First-principles data

Calculations on CoTaP [Pnma] with PBEsol yield a volume of the unit cell of 148.4 Å³, a number of atoms in the cell of 12 and a volume per atom of 12.36 Å³.

Calculations on Hg₃CdSeSTe₂ [Cm] with LDA yield a volume of the conventional unit cell of 478.5 Å³ and a number of formula units Z of 2.

Calculations on Sr₆AsP₃ [Cm] with HSE06 (remark: doubtful: it relaxed to a cell whose proportions differ from the given one's by over 8%) yield a unit cell volume (20 atoms) of 643.3 Å³ and a volume per atom of 32.17 Å³.

Calculations on CrVB [Cmcm] with r2SCAN yield a cell volume V (Z = 4) of 122.4 Å³.

With r2SCAN+rVV10, we obtain for zirconium diselenide [Fm3̄m] a unit cell volume of 283.0 Å³ and a number of atoms in the cell of 12.

Calculations on AlCa₃ [Fm3̄m] with r2SCAN yield a volume of the unit cell (Z = 4) of 498.6 Å³.

Calculations on TaNbN2 [Imm2] with MACE-MPA-0 (machine-learned potential) yield a cell volume (8 atoms) of 87.33 Å³ and a volume per atom of 10.92 Å³.

Calculations on Ga₂RaO₄ [P6₃22] with r2SCAN yield a unit cell volume (14 atoms) of 230.7 Å³.

Calculations on Ni₃Y₂Ge₃Si₂ [C2] with r2SCAN yield a cell volume of 630.0 Å³ and a number of atoms in the cell of 40.

Calculations on MoReO₆ [P4/mmm] with PBE yield a cell volume V of 109.3 Å³ and a number of formula units Z of 1.

Calculations on AgPd₅Se [P4/mmm] with r2SCAN yield a volume of the conventional unit cell of 113.4 Å³ and a number of formula units Z of 1.

With r2SCAN, we obtain for Al(H2PO2)3 [R-3] a unit cell volume (hexagonal axes, 96 atoms) of 1032 Å³.